Calculations on orthorhombic KBa3SnBi in Pmc21, #26 (temperature: 600) with PET-OMat, anharmonic (SCPH), on a structure that the potential relaxed and DFT didn't yield a vibrational entropy at 600 K from SCPH with a machine-learning potential of 435.0 J/(mol K), an onset temperature of phonon stability (SCPH, ML potential) of 0.0 K and a lattice anharmonicity σ at 600 K (SCPH with a machine-learned force field, zero-point effects omitted) of 0.41. With PET-OMat, anharmonic (SCPH), on a structure that the potential relaxed and DFT didn't, we obtain for cubic Ba2Sn in Fm-3m, #225 (temperature: 600) a vibrational entropy at 600 K from SCPH with a machine-learning potential of 216.3 J/(mol K), an onset temperature of phonon stability (SCPH, ML potential) of 0.0 K and a lattice anharmonicity σ at 600 K (SCPH with a machine-learned force field, zero-point effects omitted) of 0.39. With PET-OMat, anharmonic (SCPH), on a structure that the potential relaxed and DFT didn't, we obtain for orthorhombic Cs2PdAs2 in Cmcm, #63 (temperature: 600) a vibrational entropy at 600 K from SCPH with a machine-learning potential of 343.0 J/(mol K) and an onset temperature of phonon stability (SCPH, ML potential) of 0.0 K.